When RbCaBr3 (Pnma) is calculated with r2SCAN+rVV10, the effective electron mass in the a direction is 0.34 m_e, the conduction-band effective mass along b is 0.37 m_e and the electron mass parallel to the c-axis is 0.37 m_e.
We ran r2SCAN on tetragonal Ti2Pd2GaSb (I-42d) and found that its mn* parallel to the (001) plane is 1.1 m_e and its electron mass parallel to the c-axis is 1.3 m_e.
We ran r2SCAN on TlIn2NpO8 (Cmmm) and found that its conduction-band effective mass along b is 48 m_e.
When monoclinic Ag3GeF9 (C2/c) is calculated with r2SCAN, the me* (2° from [001]) is 3.5 m_e, the conduction-band effective mass along b is 11 m_e and the electron effective mass m* along a direction tilted 2° from the reciprocal axis a* is 38 m_e.
When Mo4O11 (Pc) is calculated with r2SCAN+U, the conduction-band effective mass along b is 0.75 m_e, the effective electron mass in the a direction is 1.1 m_e and the electron mass parallel to the c-axis is 15 m_e.
When monoclinic C12H12N4S2 (P21/c) is calculated with r2SCAN+rVV10, the electron effective mass along a direction 6° from [100] is 1.9 m_e, the conduction-band effective mass along b is 2.1 m_e and the conduction-band effective mass at 6° from the normal to the (001) plane is 6.8 m_e.
When orthorhombic Gd2HfO5 (Cmcm) is calculated with r2SCAN, the electron mass parallel to the c-axis is 0.54 m_e, the conduction-band effective mass along b is 0.63 m_e and the effective electron mass in the a direction is 0.67 m_e.
We ran r2SCAN+rVV10 on monoclinic CsNaTiS3 (C2/c) and found that its electron effective mass along a direction 20° from [101] is 0.60 m_e, its electron effective mass along a direction 17° from [10−1] is 1.1 m_e and its conduction-band effective mass along b is 20 m_e.
We ran r2SCAN on trigonal GdY2N3 (P-3m1) and found that its mn* parallel to the (001) plane is 0.16 m_e and its electron mass parallel to the c-axis is 0.17 m_e.
When NaLiRuF6 (C2/c) is calculated with r2SCAN, the electron effective mass m* along a direction tilted 2° from the reciprocal axis a* is 24 m_e.
We ran r2SCAN+rVV10 on monoclinic GaICl (C2/m) and found that its conduction-band effective mass along b is 0.45 m_e and its electron mass parallel to the c-axis is 0.60 m_e.
When CsSrHgF6 (Imma) is calculated with r2SCAN, the electron mass parallel to the c-axis is 7.6 m_e and the effective electron mass in the a direction is 25 m_e.
We ran r2SCAN+rVV10 on CsTlTe (C2/m) and found that its conduction-band effective mass along b is 0.24 m_e, its electron effective mass m* along a direction tilted 5° from the reciprocal axis a* is 0.53 m_e and its me* (5° from [001]) is 2.3 m_e.
We ran r2SCAN+rVV10 on orthorhombic Fr3KH4 (Cmmm) and found that its effective electron mass in the a direction is 0.43 m_e, its electron mass parallel to the c-axis is 0.45 m_e and its conduction-band effective mass along b is 0.46 m_e.
When triclinic MgMn5O9F (P1) is calculated with r2SCAN+U, the electron effective mass along a direction 18° from [100] is 1.6 m_e, the electron effective mass along a direction 14° from [10−1] is 2.4 m_e and the effective electron mass at 15° to the b* axis is 3.6 m_e.
We ran r2SCAN on CaAgF4 (I4/mcm) and found that its electron mass parallel to the c-axis is 40 m_e.